Simulation summary

crystal & symmetry & functional & result \\
\hline
plumbous bromide & P4₂/mnm & SevenNet-0 (machine-learned potential) & unit cell volume (6 atoms) 240.4 Å³ \\
aluminium antimonate & I-4 & DFT (r2SCAN) & unit cell volume 228.7 Å³; number of atoms in the cell 12; volume per atom 19.06 Å³ \\
Sn₃Ge (tin germanide) & P-4m2 & DFT (r2SCAN) & unit cell volume (4 atoms) 128.2 Å³ \\
ZrHf₂CuN (zirconium hafnium copper nitride) & P4/mmm & DFT (r2SCAN) & unit cell volume 83.41 Å³; number of formula units Z 1; volume per atom 16.68 Å³ \\
Pd₂S (palladium sulfide) & P-43m & r2SCAN+rVV10 & unit cell volume 705.2 Å³; number of atoms in the cell 42; volume per atom 16.79 Å³ \\
Nb₃V₄Pd intermetallic & Im-3m & DFT-LDA & unit cell volume 230.1 Å³; number of atoms in the cell 16; volume per atom 14.38 Å³ \\
germanium ditelluride & P4₁2₁2 & r2SCAN50+SOC & unit cell volume (Z = 4) 415.3 Å³ \\
Ag₅CuPt₂O₈ (silver copper platinum oxide) & P2/m & DFT (r2SCAN) & unit cell volume 216.0 Å³; number of formula units Z 1 \\
thallium lead triiodide & Cmcm & DFT (r2SCAN) & unit cell volume (Z = 4) 844.8 Å³ \\
Ti2HgN2 & P4mm & DFT-LDA & unit cell volume (5 atoms) 76.83 Å³ \\
Cs₃FeI₅ (cesium iron iodide) & Cmmm & r2SCAN+U+rVV10 & unit cell volume 1608 Å³; number of atoms in the cell 36; volume per atom 44.68 Å³ \\
Tl₄ZrS₄ (thallium zirconium sulfide) & P-1 & r2SCAN+rVV10 & unit cell volume (Z = 5) 1185 Å³; volume per atom 26.34 Å³ \\
Nb4N5 & I4/m & PET-OMAD-S (machine-learned potential) & unit cell volume (18 atoms) 198.9 Å³ \\
ZnCd₂S₂Se & Imm2 & Stillinger-Weber (force field) & unit cell volume (Z = 2) 289.4 Å³ \\
YPd4AgHg & Cmmm & DFT (r2SCAN) & unit cell volume (28 atoms) 489.2 Å³; volume per atom 17.47 Å³ \\
Sr₂Rh₃Zn intermetallic & R-3m & DFT-LDA & unit cell volume (hexagonal axes, 18 atoms) 324.4 Å³; volume per atom 18.02 Å³ \\